Calculated properties

crystal, symmetry, method, result
LaInTe2, #160, r²SCAN+rVV10, minimum La–Te interatomic distance 3.21 Å; minimum In–Te interatomic distance 3.40 Å
Li2Zn2S3, #166, HSE06+D3, magnetization M 0.00 μB per atom
ordered NbW0.5Mo0.5, #123, DFT-PBEsol, DOS within ~0.2 eV of E_F 0.574 states/eV per atom; average v_F 7.626 10⁵ m/s; polycrystalline shear modulus in the Voigt-Reuss-Hill approximation 86.44 GPa; VRH-averaged elastic modulus E 231.6 GPa; c11 407.1 GPa; c12 159.1 GPa
Cs2VI2Cl4, #71, r²SCAN+U+rVV10, effective mass of electrons along the crystallographic c axis 2.0 m0; m_e* along b 3.3 m0; a-axis electron effective mass 3.9 m0
In0.625Al0.375As/Al0.3125Ga0.6875As0.5Sb0.5 on InP(001), -, HSE06+SOC, conduction band offset of Al0.3125Ga0.6875As0.5Sb0.5 with respect to In0.625Al0.375As 0.412 eV; valence band offset of In0.625Al0.375As with respect to Al0.3125Ga0.6875As0.5Sb0.5 -0.410 eV; calculated energy gap of In0.625Al0.375As 1.149 eV; calculated energy gap of Al0.3125Ga0.6875As0.5Sb0.5 1.151 eV
Ti3Nb2Al2, #166, PET-OMAD-S (machine-learned potential), ΔH_f -0.22 eV atom⁻¹
SeO3, P6322, hybrid DFT (HSE06), calculated energy band gap 0.31 eV
Mg2Ag5In2, #38, DFT (r2SCAN), reflectance at 450 nm 75 %; reflectance at 550 nm 70 %; reflectance at 633 nm 72 %; reflectance at 650 nm 72 %